DFT results

PuZn$_3$Rb$_2$F$_{12}$ in C2/m, no. 12 was studied in r²SCAN+U, where its site-resolved magnetic moment (Pu) equals 3.61 μ_B.